DFT results

1. Fm-3m Li2O(111) on P63/mmc CuAlO2(10-10): r²SCAN+rVV10 work of separation 0.46 J/m², shortest distance across 2.02 Å, interface dipole -0.30 eV
2. Cmcm InBr(110) on I-42d CuGaSe2(110): r²SCAN+rVV10 work of separation 0.430 J/m², shortest distance across 2.42 Å, interface dipole -0.741 eV
3. I-4 Ni3P(101) on P-3m1 Sc2C(01-11): r²SCAN+rVV10 work of separation 3.35 J/m², shortest distance across 1.80 Å, contact potential 1.88 eV
4. Sb(0001)/CeO$_2$(110) (fluorite structure): r²SCAN+rVV10 (remark: this method failed a lab check: a work of adhesion's change between two substrates) work of separation 0.41 J/m², work of adhesion (at most twice the metal's surface energy) 0.41 J/m², contact angle 69 degrees
5. BiF$_3$(100) covered by cubic GeTe(111): r²SCAN+rVV10 work of separation 0.48 J/m², shortest distance across 2.21 Å, interface dipole 0.63 eV
6. AgScSe$_2$(10$\bar{1}$0) covered by TaSi$_2$(10$\bar{1}$0): r²SCAN+rVV10 (remark: this method failed a lab check: work of separation) work of separation 1.71 J/m²
7. KPrTe$_2$(10$\bar{1}$4) covered by TiRu(100): r²SCAN+rVV10 (remark: this method failed a lab check: work of separation) work of separation 1.66 J/m²
8. Ir(111)/ZrO$_2$($\bar{1}$11) (baddeleyite structure): r²SCAN+rVV10 (remark: this method failed a lab check: a work of adhesion's change between two substrates) work of separation 1.45 J/m², work of adhesion (at most twice the metal's surface energy) 1.45 J/m², contact angle 120 degrees